Computed values

Holes in SrLaMgNbO6 [I-4] was studied in HSE06+SOC, where its Seebeck coefficient at 600 K and a carrier concentration of 1e+18 cm⁻³ equals 815 uV/K, its Seebeck coefficient at 600 K and a carrier concentration of 1e+19 cm⁻³ equals 617 uV/K, its Seebeck coefficient at 600 K and a carrier concentration of 1e+20 cm⁻³ equals 419 uV/K and its Seebeck coefficient at 600 K and a carrier concentration of 1e+21 cm⁻³ equals 226 uV/K.